| formula | symmetry | system | method | remark | result |
|---|---|---|---|---|---|
| Ag2SnSiTe4 | Fmm2 | holes | r²SCAN with spin–orbit coupling | The undoped crystal's own electrons and holes change the coefficient by 10 μV/K or more up to 10¹⁸ per cm³ at 600 K and up to 10¹⁹ at 900 K, and the second set's often at heavier doping and lower temperature too. Those values, of which some even have their sign reversed, hang on the gap, and on giving electrons and holes the same relaxation time. r2SCAN usually makes a gap too narrow. HSE06 gives these bands a gap of 0.70 eV | Seebeck coefficient at 900 K and a carrier concentration of 1e+18 cm⁻³ -19 uV/K; Seebeck coefficient at 900 K and a carrier concentration of 1e+19 cm⁻³ 286 uV/K; Seebeck coefficient at 900 K and a carrier concentration of 1e+20 cm⁻³ 287 uV/K; Seebeck coefficient at 900 K and a carrier concentration of 1e+21 cm⁻³ 121 uV/K |
| Li3(TeO3)(OH) | P21/m | CB electrons | r²SCAN with spin–orbit coupling | - | Seebeck coefficient at 900 K and a carrier concentration of 1e+18 cm⁻³ -782 uV/K; Seebeck coefficient at 900 K and a carrier concentration of 1e+19 cm⁻³ -584 uV/K; Seebeck coefficient at 900 K and a carrier concentration of 1e+20 cm⁻³ -386 uV/K; Seebeck coefficient at 900 K and a carrier concentration of 1e+21 cm⁻³ -193 uV/K |
| SrCa5Se6 | C2/m | CB electrons | HSE06 with spin–orbit coupling | - | Seebeck coefficient at 900 K and a carrier concentration of 1e+18 cm⁻³ -630 uV/K; Seebeck coefficient at 900 K and a carrier concentration of 1e+19 cm⁻³ -432 uV/K; Seebeck coefficient at 900 K and a carrier concentration of 1e+20 cm⁻³ -238 uV/K; Seebeck coefficient at 900 K and a carrier concentration of 1e+21 cm⁻³ -78 uV/K |
| Ag4SiO4 | P42/n | CB electrons | r²SCAN with spin–orbit coupling | The undoped crystal's own electrons and holes change the coefficient by 10 μV/K or more up to 10¹⁸ per cm³ at 900 K, and the second set's often at heavier doping and lower temperature too. Those values hang on the gap, and on giving electrons and holes the same relaxation time. r2SCAN usually makes a gap too narrow. HSE06 gives these bands a gap of 1.84 eV | Seebeck coefficient at 900 K and a carrier concentration of 1e+18 cm⁻³ -504 uV/K; Seebeck coefficient at 900 K and a carrier concentration of 1e+19 cm⁻³ -418 uV/K; Seebeck coefficient at 900 K and a carrier concentration of 1e+20 cm⁻³ -228 uV/K; Seebeck coefficient at 900 K and a carrier concentration of 1e+21 cm⁻³ -75 uV/K |
| CaBi3O6 | R-3 | holes | r²SCAN with spin–orbit coupling | The undoped crystal's own electrons and holes change the coefficient by 10 μV/K or more up to 10²¹ per cm³ at 300 K, up to 10²¹ at 600 K and up to 10²¹ at 900 K, and the second set's often at heavier doping and lower temperature too. Those values hang on the overlap, and on giving electrons and holes the same relaxation time. r2SCAN can close a real gap. HSE06 gives these bands no gap | Seebeck coefficient at 900 K and a carrier concentration of 1e+18 cm⁻³ 20 uV/K; Seebeck coefficient at 900 K and a carrier concentration of 1e+19 cm⁻³ 20 uV/K; Seebeck coefficient at 900 K and a carrier concentration of 1e+20 cm⁻³ 18 uV/K; Seebeck coefficient at 900 K and a carrier concentration of 1e+21 cm⁻³ 3 uV/K |
| Sn2Sb2Te4S | P-3m1 | CB electrons | HSE06 with spin–orbit coupling | - | Seebeck coefficient at 900 K and a carrier concentration of 1e+19 cm⁻³ -160 uV/K; Seebeck coefficient at 900 K and a carrier concentration of 1e+20 cm⁻³ -208 uV/K |
| Cs2GeCl6 | Fm-3m | CB electrons | HSE06 with spin–orbit coupling | - | Seebeck coefficient at 900 K and a carrier concentration of 1e+18 cm⁻³ -572 uV/K; Seebeck coefficient at 900 K and a carrier concentration of 1e+19 cm⁻³ -375 uV/K; Seebeck coefficient at 900 K and a carrier concentration of 1e+20 cm⁻³ -188 uV/K; Seebeck coefficient at 900 K and a carrier concentration of 1e+21 cm⁻³ -52 uV/K |
| BaNpO4(OH)·H2O | P-1 | holes | r²SCAN with spin–orbit coupling | The undoped crystal's own electrons and holes change the coefficient by 10 μV/K or more up to 10¹⁸ per cm³ at 900 K, and the second set's often at heavier doping and lower temperature too. Those values hang on the gap, and on giving electrons and holes the same relaxation time. r2SCAN usually makes a gap too narrow. HSE06 gives these bands a gap of 3.18 eV; The holes are so heavy that they may hop rather than move in bands, which the calculation assumes | Seebeck coefficient at 900 K and a carrier concentration of 1e+18 cm⁻³ 744 uV/K; Seebeck coefficient at 900 K and a carrier concentration of 1e+19 cm⁻³ 570 uV/K; Seebeck coefficient at 900 K and a carrier concentration of 1e+20 cm⁻³ 372 uV/K; Seebeck coefficient at 900 K and a carrier concentration of 1e+21 cm⁻³ 172 uV/K |